Computed values

Formula	Symmetry	Theory	Result
CaBe2As2	P-3m1	r2SCAN meta-GGA	Fröhlich coupling constant α for electrons 0.651; binding energy of the electron polaron 27 meV; electron polaron mass 0.49 m₀; Fröhlich electron-phonon coupling parameter for holes 0.426; hole-polaron binding energy Eb 18 meV; polaron effective mass mp* (holes) 0.34 m₀
Al₅Sb₃Se₃	Pmm2	r²SCAN+rVV10 and r²SCAN	Fröhlich coupling constant α for electrons 0.341; binding energy of the electron polaron 12 meV; electron polaron mass 0.28 m₀; Fröhlich electron-phonon coupling parameter for holes 0.441; hole-polaron binding energy Eb 16 meV; polaron effective mass mp* (holes) 0.37 m₀
P-copper(I) tetrathiomolybdate	-	r²SCAN+rVV10 and r²SCAN	Fröhlich coupling constant α for electrons 0.175; binding energy of the electron polaron 8.0 meV; electron polaron mass 1.2 m₀; Fröhlich electron-phonon coupling parameter for holes 0.167; hole-polaron binding energy Eb 7.6 meV; polaron effective mass mp* (holes) 1.1 m₀
O₁₁Tb₂Te₄	C2/c	r2SCAN meta-GGA	Fröhlich coupling constant α for electrons 3.74; binding energy of the electron polaron 199 meV; Fröhlich electron-phonon coupling parameter for holes 4.24; hole-polaron binding energy Eb 229 meV; average LO phonon energy 50 meV
FLaTe	P6₃/mmc	r2SCAN meta-GGA	Fröhlich coupling constant α for electrons 1.18; binding energy of the electron polaron 33 meV; electron polaron mass 0.43 m₀; Fröhlich electron-phonon coupling parameter for holes 1.71; hole-polaron binding energy Eb 48 meV; polaron effective mass mp* (holes) 1.3 m₀
Ba₆S₈Zr	Fm-3m	r²SCAN+rVV10 and r²SCAN	Fröhlich coupling constant α for electrons 2.44; binding energy of the electron polaron 83 meV; electron polaron mass 1.2 m₀; average LO phonon energy 33 meV
BeO₃Zn₂	Imm2	r2SCAN meta-GGA	Fröhlich coupling constant α for electrons 1.13; binding energy of the electron polaron 92 meV; electron polaron mass 0.39 m₀; Fröhlich electron-phonon coupling parameter for holes 2.47; hole-polaron binding energy Eb 207 meV; polaron effective mass mp* (holes) 3.0 m₀
Mg₂N₂Zn	C2/m	r2SCAN meta-GGA	Fröhlich coupling constant α for electrons 0.657; binding energy of the electron polaron 43 meV; electron polaron mass 0.25 m₀; average LO phonon energy 65 meV
O₄PdSr₂	Pbam	r2SCAN meta-GGA	Fröhlich coupling constant α for electrons 2.37; binding energy of the electron polaron 124 meV; electron polaron mass 2.9 m₀; Fröhlich electron-phonon coupling parameter for holes 2.24; hole-polaron binding energy Eb 117 meV; polaron effective mass mp* (holes) 2.7 m₀
Ba5B4O10F2	C2/c	r2SCAN meta-GGA	Fröhlich coupling constant α for electrons 4.40; binding energy of the electron polaron 191 meV; electron polaron mass 2.5 m₀; Fröhlich electron-phonon coupling parameter for holes 12.5; average LO phonon energy 40 meV
Sc2(SeO3)3·3H2O	R3c	r2SCAN meta-GGA	Fröhlich coupling constant α for electrons 9.60; average LO phonon energy 66 meV
molybdenum sulfide selenide	P-6m2	r²SCAN+rVV10 and r²SCAN	Fröhlich coupling constant α for electrons 0.024; binding energy of the electron polaron 0.90 meV; electron polaron mass 0.65 m₀; Fröhlich electron-phonon coupling parameter for holes 0.023; hole-polaron binding energy Eb 0.87 meV; polaron effective mass mp* (holes) 0.82 m₀
Au₂CdF₈	P4/mcc	r2SCAN meta-GGA	Fröhlich coupling constant α for electrons 4.30; binding energy of the electron polaron 158 meV; electron polaron mass 5.0 m₀; average LO phonon energy 34 meV
K2Pd3S4	Fddd	r2SCAN meta-GGA	Fröhlich coupling constant α for electrons 2.33; binding energy of the electron polaron 36 meV; electron polaron mass 1.8 m₀; average LO phonon energy 15 meV
MgO₄PtZn	Imma	r2SCAN meta-GGA	Fröhlich coupling constant α for electrons 1.13; binding energy of the electron polaron 63 meV; electron polaron mass 0.59 m₀; Fröhlich electron-phonon coupling parameter for holes 2.15; hole-polaron binding energy Eb 123 meV; polaron effective mass mp* (holes) 2.7 m₀
high-temperature clinoenstatite (magnesium metasilicate)	-	r2SCAN meta-GGA	Fröhlich coupling constant α for electrons 1.89; binding energy of the electron polaron 167 meV; electron polaron mass 0.64 m₀; Fröhlich electron-phonon coupling parameter for holes 5.93; average LO phonon energy 86 meV
FNbO₄Zr	P222₁	r2SCAN meta-GGA	Fröhlich coupling constant α for electrons 4.07; binding energy of the electron polaron 321 meV; Fröhlich electron-phonon coupling parameter for holes 4.04; hole-polaron binding energy Eb 317 meV; polaron effective mass mp* (holes) 6.5 m₀; average LO phonon energy 74 meV
BiO₈SbSc₂	Cmmm	r2SCAN meta-GGA	Fröhlich coupling constant α for electrons 1.18; binding energy of the electron polaron 87 meV; electron polaron mass 0.42 m₀; Fröhlich electron-phonon coupling parameter for holes 2.68; hole-polaron binding energy Eb 204 meV; polaron effective mass mp* (holes) 3.1 m₀
F₁₁PrZr₂	Ibam	r2SCAN meta-GGA	Fröhlich coupling constant α for electrons 8.88; Fröhlich electron-phonon coupling parameter for holes 13.3; average LO phonon energy 58 meV
Si3As4	P-43m	r2SCAN meta-GGA	Fröhlich coupling constant α for electrons 0.060; binding energy of the electron polaron 2.5 meV; electron polaron mass 0.35 m₀; Fröhlich electron-phonon coupling parameter for holes 0.064; hole-polaron binding energy Eb 2.7 meV; polaron effective mass mp* (holes) 0.34 m₀
calcium zinc arsenate hydroxide	P2₁2₁2₁	r2SCAN meta-GGA	Fröhlich coupling constant α for electrons 2.28; binding energy of the electron polaron 130 meV; electron polaron mass 0.66 m₀; Fröhlich electron-phonon coupling parameter for holes 7.07; average LO phonon energy 55 meV
Cd₂ClP₃	C2/c	r2SCAN meta-GGA	Fröhlich coupling constant α for electrons 0.951; binding energy of the electron polaron 18 meV; electron polaron mass 0.43 m₀; Fröhlich electron-phonon coupling parameter for holes 1.13; hole-polaron binding energy Eb 21 meV; polaron effective mass mp* (holes) 0.62 m₀
strontium pyroniobate	C2/m	r2SCAN meta-GGA	Fröhlich coupling constant α for electrons 7.14; Fröhlich electron-phonon coupling parameter for holes 5.67; average LO phonon energy 55 meV
ClHHgO₄	Pbcm	r²SCAN+rVV10 and r²SCAN	Fröhlich coupling constant α for electrons 5.77; Fröhlich electron-phonon coupling parameter for holes 8.49; average LO phonon energy 29 meV
SrCaZnF6	P-31c	r2SCAN meta-GGA	Fröhlich coupling constant α for electrons 5.17; binding energy of the electron polaron 220 meV; electron polaron mass 2.4 m₀; average LO phonon energy 39 meV
CoO₆Sr₂Ta	Fm-3m	r²SCAN+U	Fröhlich coupling constant α for electrons 2.06; binding energy of the electron polaron 149 meV; Fröhlich electron-phonon coupling parameter for holes 4.23; hole-polaron binding energy Eb 316 meV
strontium pyrotantalate	Cmc2₁	r2SCAN meta-GGA	Fröhlich coupling constant α for electrons 3.54; binding energy of the electron polaron 221 meV; electron polaron mass 2.1 m₀; Fröhlich electron-phonon coupling parameter for holes 5.77; average LO phonon energy 60 meV
Al₄O₈Ti	C2/m	r2SCAN meta-GGA	Fröhlich coupling constant α for electrons 6.37; Fröhlich electron-phonon coupling parameter for holes 7.74; average LO phonon energy 79 meV
La₄O₄S₂Se	Amm2	r2SCAN meta-GGA	Fröhlich coupling constant α for electrons 1.87; binding energy of the electron polaron 82 meV; electron polaron mass 0.75 m₀; Fröhlich electron-phonon coupling parameter for holes 2.69; hole-polaron binding energy Eb 116 meV; polaron effective mass mp* (holes) 2.4 m₀
beta-ruthenium tetraphosphide	-	r2SCAN meta-GGA	Fröhlich coupling constant α for electrons 0.163; binding energy of the electron polaron 6.4 meV; electron polaron mass 0.51 m₀; average LO phonon energy 39 meV
MgSeO3·2H2O	P21/c	r2SCAN meta-GGA	Fröhlich coupling constant α for electrons 4.44; binding energy of the electron polaron 338 meV; Fröhlich electron-phonon coupling parameter for holes 6.82; average LO phonon energy 72 meV
Bi₄Ni₄Ti₃	I-42m	r2SCAN meta-GGA	Fröhlich coupling constant α for electrons 0.203; binding energy of the electron polaron 6.3 meV; electron polaron mass 1.2 m₀; Fröhlich electron-phonon coupling parameter for holes 0.183; hole-polaron binding energy Eb 5.7 meV; polaron effective mass mp* (holes) 0.90 m₀